{"formula": "tetragonal SrMg2IrZn", "sg": "P4/mmm, #123", "xc": "r2SCAN", "remark": "metallic, and in good metals electrons carry most of the heat", "bulk over shear modulus": 3.44, "longitudinal sound speed [km/s]": 3.93, "transverse sound speed [km/s]": 1.80, "mean sound speed [km/s]": 2.03, "Debye temperature [K]": 208, "minimum lattice thermal conductivity [W/(m K)]": 0.50}
{"formula": "Ag7Zn2", "sg": "P-62m", "xc": "r2SCAN", "remark": "metallic, and in good metals electrons carry most of the heat", "bulk over shear modulus": 3.60, "longitudinal sound speed [km/s]": 3.79, "transverse sound speed [km/s]": 1.71, "mean sound speed [km/s]": 1.92, "Debye temperature [K]": 224, "minimum lattice thermal conductivity [W/(m K)]": 0.62}
{"formula": "hexagonal YFe3", "sg": "P63/mmc, #194", "xc": "r2SCAN", "remark": "metallic, and in good metals electrons carry most of the heat", "bulk over shear modulus": 2.04, "longitudinal sound speed [km/s]": 5.21, "transverse sound speed [km/s]": 2.84, "mean sound speed [km/s]": 3.16, "Debye temperature [K]": 376, "minimum lattice thermal conductivity [W/(m K)]": 0.96}
{"formula": "monoclinic Li2AlO(BO3)", "sg": "P21/c, #14", "xc": "r2SCAN", "bulk over shear modulus": 1.94, "longitudinal sound speed [km/s]": 7.32, "transverse sound speed [km/s]": 4.05, "mean sound speed [km/s]": 4.51, "Debye temperature [K]": 621, "minimum lattice thermal conductivity [W/(m K)]": 1.8}
{"formula": "tetragonal MgMnGa4Se8", "sg": "P-4, #81", "xc": "r2SCAN+rVV10", "bulk over shear modulus": 1.89, "longitudinal sound speed [km/s]": 3.85, "transverse sound speed [km/s]": 2.15, "mean sound speed [km/s]": 2.39, "Debye temperature [K]": 244, "minimum lattice thermal conductivity [W/(m K)]": 0.53}
{"formula": "tetragonal YSc2GaO", "sg": "P4/mmm, #123", "xc": "r2SCAN", "remark": "metallic, and in good metals electrons carry most of the heat", "bulk over shear modulus": 1.73, "longitudinal sound speed [km/s]": 6.09, "transverse sound speed [km/s]": 3.48, "mean sound speed [km/s]": 3.87, "Debye temperature [K]": 441, "minimum lattice thermal conductivity [W/(m K)]": 1.1}
{"formula": "triclinic Sr2Fe2(PO4)3F2", "sg": "P-1, #2", "xc": "r2SCAN+U", "bulk over shear modulus": 1.83, "longitudinal sound speed [km/s]": 5.67, "transverse sound speed [km/s]": 3.19, "mean sound speed [km/s]": 3.55, "Debye temperature [K]": 451, "minimum lattice thermal conductivity [W/(m K)]": 1.2}
{"formula": "orthorhombic Ba2CaS3", "sg": "Immm, #71", "xc": "r2SCAN+rVV10", "bulk over shear modulus": 1.69, "longitudinal sound speed [km/s]": 4.79, "transverse sound speed [km/s]": 2.76, "mean sound speed [km/s]": 3.06, "Debye temperature [K]": 295, "minimum lattice thermal conductivity [W/(m K)]": 0.60}
{"formula": "hexagonal Y2Cu2GeSi", "sg": "P-6m2, #187", "xc": "r2SCAN", "remark": "metallic, and in good metals electrons carry most of the heat", "bulk over shear modulus": 1.62, "longitudinal sound speed [km/s]": 5.50, "transverse sound speed [km/s]": 3.20, "mean sound speed [km/s]": 3.55, "Debye temperature [K]": 397, "minimum lattice thermal conductivity [W/(m K)]": 0.93}
{"formula": "orthorhombic Ba3CoRu2O9", "sg": "Cmcm, #63", "xc": "r2SCAN+U", "bulk over shear modulus": 2.18, "longitudinal sound speed [km/s]": 5.37, "transverse sound speed [km/s]": 2.87, "mean sound speed [km/s]": 3.20, "Debye temperature [K]": 399, "minimum lattice thermal conductivity [W/(m K)]": 1.1}
{"formula": "tetragonal Ba5Mg4Zn4", "sg": "I4/m, #87", "xc": "r2SCAN", "remark": "metallic, and in good metals electrons carry most of the heat", "bulk over shear modulus": 1.82, "longitudinal sound speed [km/s]": 3.13, "transverse sound speed [km/s]": 1.76, "mean sound speed [km/s]": 1.96, "Debye temperature [K]": 183, "minimum lattice thermal conductivity [W/(m K)]": 0.36}
{"formula": "orthorhombic Ti3O3N2", "sg": "Cmcm, #63", "xc": "r2SCAN", "bulk over shear modulus": 2.16, "longitudinal sound speed [km/s]": 8.96, "transverse sound speed [km/s]": 4.80, "mean sound speed [km/s]": 5.36, "Debye temperature [K]": 708, "minimum lattice thermal conductivity [W/(m K)]": 2.0}
{"formula": "tetragonal Ba5Rh2Ag", "sg": "I4/mcm, #140", "xc": "r2SCAN", "remark": "metallic, and in good metals electrons carry most of the heat", "bulk over shear modulus": 3.63, "longitudinal sound speed [km/s]": 2.26, "transverse sound speed [km/s]": 1.01, "mean sound speed [km/s]": 1.14, "Debye temperature [K]": 104, "minimum lattice thermal conductivity [W/(m K)]": 0.22}
{"formula": "Sc12Mg3Zr", "sg": "P4/mmm", "xc": "r2SCAN", "remark": "metallic, and in good metals electrons carry most of the heat", "bulk over shear modulus": 1.73, "longitudinal sound speed [km/s]": 5.67, "transverse sound speed [km/s]": 3.24, "mean sound speed [km/s]": 3.60, "Debye temperature [K]": 369, "minimum lattice thermal conductivity [W/(m K)]": 0.80}
{"formula": "MgAgAuGa", "sg": "F-43m", "xc": "r2SCAN", "remark": "metallic, and in good metals electrons carry most of the heat", "bulk over shear modulus": 4.42, "longitudinal sound speed [km/s]": 3.55, "transverse sound speed [km/s]": 1.48, "mean sound speed [km/s]": 1.68, "Debye temperature [K]": 195, "minimum lattice thermal conductivity [W/(m K)]": 0.55}
{"formula": "triclinic TiNb4V", "sg": "P-1, #2", "xc": "r2SCAN", "remark": "metallic, and in good metals electrons carry most of the heat", "bulk over shear modulus": 4.98, "longitudinal sound speed [km/s]": 4.74, "transverse sound speed [km/s]": 1.89, "mean sound speed [km/s]": 2.14, "Debye temperature [K]": 246, "minimum lattice thermal conductivity [W/(m K)]": 0.71}